Calculated properties

ZnMnTeSe [R3m], temp. 300 K by r²SCAN+rVV10 => lattice thermal conductivity (kL) 11 W/mK, kL (no isotope scattering) 11 W/mK, κph with boundary scattering for 100 nm grains 5.0 W/mK, lattice thermal diffusivity 7.2 mm²/s, volumetric specific heat at constant volume 1.50 MJ/(m³ K), heat-capacity-weighted relative anharmonic linewidth (% of phonon frequency) 1.2
MnCrVS4 [Cm], temp. 600 K by r²SCAN => lattice thermal conductivity (kL) 1.8 W/mK, kL (no isotope scattering) 1.8 W/mK, κph with boundary scattering for 100 nm grains 1.5 W/mK, lattice thermal diffusivity 0.77 mm²/s, volumetric specific heat at constant volume 2.37 MJ/(m³ K), heat-capacity-weighted relative anharmonic linewidth (% of phonon frequency) 4.8
La3UO6Cl3 [P6_3/m], temp. 600 K by r²SCAN => a-axis lattice thermal conductivity 0.77 W/mK, lattice thermal conductivity along the b axis 0.77 W/mK, lattice thermal conductivity along the c axis 1.7 W/mK
Co2GeO3 [P-1], temp. 300 K by r²SCAN+U => lattice thermal conductivity (kL) 4.5 W/mK, kL (no isotope scattering) 4.6 W/mK, κph with boundary scattering for 100 nm grains 3.1 W/mK, lattice thermal diffusivity 1.7 mm²/s, volumetric specific heat at constant volume 2.71 MJ/(m³ K), heat-capacity-weighted relative anharmonic linewidth (% of phonon frequency) 2.9
Sr2AgF6 [Cmce], temp. 300 K by r²SCAN => lattice thermal conductivity (kL) 3.2 W/mK, kL (no isotope scattering) 3.2 W/mK, κph with boundary scattering for 100 nm grains 2.2 W/mK, lattice thermal diffusivity 1.3 mm²/s, volumetric specific heat at constant volume 2.37 MJ/(m³ K), heat-capacity-weighted relative anharmonic linewidth (% of phonon frequency) 3.7
CaSc2TiO6 [R3], at 300 K by r²SCAN => a-axis lattice thermal conductivity 7.5 W/mK, lattice thermal conductivity along the b axis 7.5 W/mK, lattice thermal conductivity along the c axis 6.9 W/mK
CaMoSbO6 [C2/c], temp. 600 K by r²SCAN+U => a-axis lattice thermal conductivity 2.3 W/mK, lattice thermal conductivity along the b axis 2.2 W/mK, lattice thermal conductivity along the c axis 1.3 W/mK
ZnScGaO4 [Imma], at 300 K by r²SCAN => lattice thermal conductivity (kL) 13 W/mK, kL (no isotope scattering) 13 W/mK, κph with boundary scattering for 100 nm grains 6.6 W/mK, lattice thermal diffusivity 4.6 mm²/s, volumetric specific heat at constant volume 2.88 MJ/(m³ K), heat-capacity-weighted relative anharmonic linewidth (% of phonon frequency) 2.2